Simulation summary

formula  space group  case  functional  result  experiment
γ'-MoC  -  at 12 GPa  PBEsol+DMFT  γ 1.468 mJ/(mol K²)  MoC (phase not stated) at ambient pressure: Sommerfeld coefficient 4.4 mJ/(mol K²) (nearly stoichiometric, composition closest to 1:1)
Ca3BN3  P63/m, No. 176  -  DFT-r2SCAN  heat capacity at 50 K and constant volume 12.6 J/(mol K); heat capacity at 100 K and constant volume 47.6 J/(mol K); heat capacity at 200 K and constant volume 98.7 J/(mol K); heat capacity at 298 K and constant volume 126.0 J/(mol K); heat capacity at 600 K and constant volume 158.2 J/(mol K); heat capacity at 1000 K and constant volume 168.0 J/(mol K)  -
TlCuBiCl6 (100) surface  C2, No. 5  3.5 Å film  PBEsol+DMFT  γ 20.331 mJ/(mol K²)  -
Mg8Ir2Au  C2/m, No. 12  -  DFT-r2SCAN  formation energy relative to the convex hull 34 meV per atom; atomization energy per atom 3.21 eV per atom; DOS at the Fermi level 0.34 per eV per atom; band value of the electronic specific heat coefficient 8.8 mJ/(mol K²); density 6.48 g/cc; formation energy E_f calculated with spin–orbit coupling (SOC) -0.353 eV per atom  -
IrRh2Zn  I-4m2  (100) surface, 3.8 Å film  PBEsol+DMFT  γ 14.080 mJ/(mol K²)  -
AuVTe4  C2/m, No. 12  -  r2SCAN+rVV10  formation energy relative to the convex hull 72 meV per atom; atomization energy per atom 3.36 eV per atom; DOS at the Fermi level 0.25 per eV per atom; band value of the electronic specific heat coefficient 3.48 mJ/(mol K²); density 7.81 g/cc; formation energy E_f calculated with spin–orbit coupling (SOC) -0.231 eV per atom  -
La2ScPd3Ge4  P-4m2, No. 115  -  DFT-r2SCAN  formation energy relative to the convex hull 55 meV per atom; atomization energy per atom 4.88 eV per atom; DOS at the Fermi level 0.39 per eV per atom; band value of the electronic specific heat coefficient 9.2 mJ/(mol K²); density 7.58 g/cc  -
MnInCr4Se8  F-43m, No. 216  -  DFT-r2SCAN  heat capacity at 50 K and constant volume 101 J/(mol K); heat capacity at 100 K and constant volume 223 J/(mol K); heat capacity at 200 K and constant volume 307 J/(mol K); heat capacity at 298 K and constant volume 329 J/(mol K); heat capacity at 600 K and constant volume 344 J/(mol K); heat capacity at 1000 K and constant volume 347 J/(mol K)  -
TiV  P21/m, No. 11  -  DFT-r2SCAN  formation energy relative to the convex hull 50 meV per atom; atomization energy per atom 4.64 eV per atom; DOS at the Fermi level 1.07 per eV per atom; band value of the electronic specific heat coefficient 5.02 mJ/(mol K²); density 5.17 g/cc  V0.5Ti0.5 (alloy, bcc, Im-3m): Sommerfeld coefficient 10.8 mJ/(mol K²) (normal state)
TmRuSi  Pnma, No. 62  -  DFT-r2SCAN  heat capacity at 50 K and constant volume 20.7 J/(mol K); heat capacity at 100 K and constant volume 44.1 J/(mol K); heat capacity at 200 K and constant volume 63.0 J/(mol K); heat capacity at 298 K and constant volume 69.0 J/(mol K); heat capacity at 600 K and constant volume 73.2 J/(mol K); heat capacity at 1000 K and constant volume 74.4 J/(mol K)  -
K4NaPa3Se8  R-3m  -  r2SCAN+rVV10  formation energy relative to the convex hull 25 meV per atom; atomization energy per atom 4.54 eV per atom; DOS at the Fermi level 0.39 per eV per atom; band value of the electronic specific heat coefficient 14.9 mJ/(mol K²); density 5.29 g/cc; formation energy E_f calculated with spin–orbit coupling (SOC) -1.600 eV per atom  -
YIr12B6  R-3m, No. 166  -  DFT-r2SCAN  formation energy relative to the convex hull 97 meV per atom; atomization energy per atom 6.96 eV per atom; DOS at the Fermi level 0.69 per eV per atom; band value of the electronic specific heat coefficient 31.0 mJ/(mol K²); density 16.69 g/cc; formation energy E_f calculated with spin–orbit coupling (SOC) -0.276 eV per atom  -